According to r2SCAN+rVV10, a film of SrSe(100) on ScPdSb(100) has a work of separation W_sep of 1.28 J m-2, a shortest interatomic distance across the interface of 2.81 Å and an interface dipole potential of -1.74 eV.